DFT results

compound	symmetry	method	remark	result
HfTi$_{3}$Se$_{8}$	C2/m	GFN1-xTB (tight binding)	doubtful: it relaxed to a cell whose proportions differ from the given one's by over 8%	conventional cell volume 490.1 Å³; number of atoms in the cell 24
Ru3PtNi2	Pmma	r²SCAN	-	conventional cell volume 154.7 Å³; number of formula units Z 2
Ir$_{3}$PbB	R$\bar{3}$m	GGA-PBEsol	-	conventional cell volume (hexagonal axes, Z = 6) 439.4 Å³
Cs2AuHg	Amm2	r²SCAN	-	conventional cell volume (Z = 2) 356.6 Å³
Y$_{2}$O$_{3}$	P6$_{3}$/mmc	MACE-MPA-0 (machine-learned potential)	-	conventional cell volume 156.6 Å³; number of formula units Z 2
B$_{4}$Sb$_{2}$AsP	P$\bar{4}$2m	PET-MAD-S 1.6 (machine-learned potential)	-	conventional cell volume (Z = 1) 121.4 Å³; volume per atom 15.18 Å³
V5Co	P2/m	HSEsol	-	conventional cell volume 72.22 Å³; number of formula units Z 1
TaB$_{3}$	C2/m	BEEF-vdW	-	conventional cell volume 158.8 Å³; number of atoms in the cell 16
CaRuRhAs$_{2}$	I$\bar{4}$m2	r²SCAN	-	conventional cell volume 186.1 Å³; number of formula units Z 2; volume per atom 18.61 Å³
MgFeC$_{2}$	Amm2	GGA-PBEsol	-	conventional cell volume 81.52 Å³; number of atoms in the cell 8
Pb$_{2}$NI	R$\bar{3}$m	r²SCAN	-	conventional cell volume (hexagonal axes, 12 atoms) 311.8 Å³
Tl4Si2Te5Se	P-1	r²SCAN+rVV10	-	conventional cell volume 763.9 Å³; number of atoms in the cell 24; volume per atom 31.83 Å³
GaAl$_{4}$PAs$_{4}$	R3m	PET-OMat-S+D3(BJ) (machine-learned potential)	-	conventional cell volume (hexagonal axes) 667.9 Å³; number of formula units Z 3
I2O5	C2/c	r²SCAN+D4	-	conventional cell volume 462.6 Å³; number of formula units Z 4; volume per atom 16.52 Å³
BaSrTi$_{2}$O$_{6}$	Amm2	RPBE	-	conventional cell volume 267.7 Å³; number of atoms in the cell 20
Ba$_{2}$ScVO$_{6}$	Fm$\bar{3}$m	r²SCAN	-	conventional cell volume 521.2 Å³; number of formula units Z 4
Li4H8O4BrCl3	Pm	GGA-PBEsol	-	conventional cell volume (Z = 1) 222.2 Å³
PbOS	P4/nmm	r²SCAN+rVV10	-	conventional cell volume (6 atoms) 103.5 Å³
β-CsCl	-	r²SCAN	-	conventional cell volume 344.1 Å³; number of formula units Z 4
NaY$_{2}$CuS$_{4}$	Cmcm	r²SCAN	-	conventional cell volume (Z = 4) 691.5 Å³
Ta$_{5}$GaP$_{2}$	I4/mcm	r²SCAN	-	conventional cell volume (Z = 4) 501.8 Å³
AsPS$_{3}$	Pc	DFT-LDA	doubtful: it relaxed to a cell whose proportions differ from the given one's by over 8%	conventional cell volume (Z = 4) 405.2 Å³
SrTiO$_{3}$	P4mm	PET-MAD-S 1.6+D3(BJ) (machine-learned potential)	-	conventional cell volume (5 atoms) 59.02 Å³; volume per atom 11.80 Å³
Mg$_{17}$Gd$_{6}$Sn$_{6}$C	Fm$\bar{3}$m	PBE+U	-	conventional cell volume (Z = 4) 2861 Å³
HfZrO4	P-4m2	GGA-PBE	-	conventional cell volume (6 atoms) 68.31 Å³; volume per atom 11.38 Å³
wurtzite MgTe	-	r²SCAN	-	conventional cell volume 134.9 Å³; number of atoms in the cell 4
Zn$_{2}$STe	R3m	HSE	-	conventional cell volume (hexagonal axes) 584.0 Å³; number of formula units Z 6; volume per atom 24.33 Å³
Mg$_{8}$S$_{3}$Se$_{3}$Te$_{2}$	P3m1	DFT-LDA	-	conventional cell volume (16 atoms) 407.9 Å³; volume per atom 25.50 Å³
V$_{4}$O$_{3}$F$_{5}$	Cm	r²SCAN+U	-	conventional cell volume 271.0 Å³; number of atoms in the cell 24; volume per atom 11.29 Å³
CuCd$_{4}$As$_{3}$	P$\bar{6}$m2	GGA-PBEsol	-	conventional cell volume (Z = 1) 171.7 Å³
HfGeTe4	Cmc21	rev-vdW-DF2	-	conventional cell volume 705.4 Å³; number of formula units Z 4
Cu$_{2}$ZrTeS$_{2}$	C2/m	r²SCAN	-	conventional cell volume (24 atoms) 508.3 Å³